Computed values

ZrCs$_2$Se$_3$ [Cmcm, #63] | a photovoltaic cell's simulation (drift-diffusion, with HSE06's gap and AMSET on r2SCAN's bands) | PV cell efficiency (lamp illumination) 13.1 % | fill factor (FF) under the lamp 79 % | short-circuit current per unit incident power under lamp illumination 151 mA/W | open-circuit photovoltage under lamp light 1.09 V